Simulation summary

HSE06 hybrid DFT run on InTlSe (space group C2/m), +1.5% isotropic strain within the (001) plane finished: density of states within about 0.2 eV of the Fermi level = 0.120 states/eV per atom
r2SCAN meta-GGA run on sinnerite (Cu6As4S9) finished: nearest neighbours (As–S) = 2.21 Å, nearest neighbours (Cu–S) = 2.27 Å
r2SCAN+U run on Ag4Mn3O8 (space group R32) finished: formation energy = -1.22 eV per atom
r2SCAN meta-GGA run on Ti4PS5 (space group C2/m) finished: interband ε2 (3 eV) = 8.2, interband ε2 (5 eV) = 7.8
DFT (PBEsol) run on ZrV2MgO6 (space group R3), antiferromagnetic order between adjacent (0001) planes finished: density of states within about 0.4 eV of the Fermi level = 0.695 states/eV per atom, spin polarisation near the Fermi level = -1.75 %, largest spin moment on one atom = 1.471 μB, energy relative to the ferromagnetic start = 113.7 meV per V atom
r2SCAN meta-GGA run on AuCu4Sb (space group F-43m) finished: colour CIELAB (L*) = 86, colour CIELAB (a*) = 1, colour CIELAB (b*) = 9, colour CIELAB (C*) = 9
DD-r2SCANH with spin-orbit coupling run on Al2W3P2O8S6 (space group P321) finished: calculated band gap = 2.59 eV
r2SCAN meta-GGA run on HfCoRhCu (space group Pmmm) finished: states at the Fermi level per eV per atom of its element (Hf 5d) = 0.14, states at the Fermi level per eV per atom of its element (Co 3d) = 0.84, states at the Fermi level per eV per atom of its element (Rh 4d) = 0.29, states at the Fermi level per eV per atom of its element (Cu 3d) = 0.072
r2SCAN meta-GGA run on Ca2Au2PSb (space group P3m1) finished: lowest optical phonon at the zone centre (negative if imaginary) = 49.10 cm⁻¹
PET-OMat-S (machine-learned potential) run on InNiLa2C (space group P4/mmm) finished: volume = 22.6 Å³ per atom
r2SCAN+rVV10 run on FeTaSe3 (space group P21/m) finished: exfoliation energy = 20.6 meV/Å²
r2SCAN meta-GGA run on Ga3Au9Ca2 (space group C222) finished: unscreened plasma energy of free electrons = 4.10 eV, least unscreened plasma energy over polarisations = 4.03 eV, plasmonic quality −ε1/ε2 at 633 nm = 0.93, sunlight absorbed by an opaque piece = 28 %, daylight through a 10 nm film = 28 %, width of hyperbolic range = 0.00 eV
HSE06 hybrid DFT run on dimagnesium carbide (Mg2C) (space group Fm-3m), temperature: 300 finished: lattice thermal conductivity in its best direction at 300 K by the Boltzmann equation in HSE06 = 31.49 W/(m K), mean lattice thermal conductivity with one isotope of each element at 300 K by the Boltzmann equation in HSE06 = 33.43 W/(m K), share of the heat-carrying phonons' scattering that is by four-phonon collisions at 300 K by the Boltzmann equation in HSE06 = 8.2 %, free path beyond which half of the heat is carried at 300 K by the Boltzmann equation in HSE06 = 22.8 nm, lattice thermal conductivity along a at 300 K by the Boltzmann equation in HSE06 = 31.49 W/(m K), lattice thermal conductivity along b at 300 K by the Boltzmann equation in HSE06 = 31.49 W/(m K)
HSE06 hybrid DFT run on Cu2Sr3BaAs2O2 (space group Pm) finished: volume = 22.2 Å³ per atom
r2SCAN meta-GGA run on PtIrZrMg (space group I-4m2) (remark: metallic, and in good metals electrons carry most of the heat) finished: bulk over shear modulus = 2.33, longitudinal sound speed = 4.75 km/s, transverse sound speed = 2.48 km/s, mean sound speed = 2.77 km/s, Debye temperature = 323 K, minimum lattice thermal conductivity = 0.83 W/(m K)
HSE06 hybrid DFT run on AlMn3Te6 (space group Pm) finished: calculated gap of one spin = 1.52 eV